With r2SCAN+U, with PBEsol+U's ε∞, we obtain for FeMnBiSrO6 (R3) a maximum thickness-mode coupling k_t² for longitudinal bulk acoustic waves of 7.4 %, a largest g_33 over all crystal orientations of 30.1 mV m/N, a largest ratio of the squared effective piezoelectric coefficient e31,f to the absolute permittivity of 7.9 GPa and a maximum thickness-shear electromechanical coupling coefficient k² of 7.1 %.
With HSE06, we obtain for the V_Al defect in AlIn2N3 (Cmc2_1) (remark: further charges may be stable) a (+2/+3) level relative to the valence band maximum of 1.04 eV, a (+2/+3) level's depth below the conduction band minimum of 1.02 eV, a (+1/+2) level relative to the valence band maximum of 1.52 eV, a (+1/+2) level's depth below the conduction band minimum of 0.54 eV, a (0/+1) level relative to the valence band maximum of 2.04 eV and a (0/+1) level's depth below the conduction band minimum of 0.02 eV.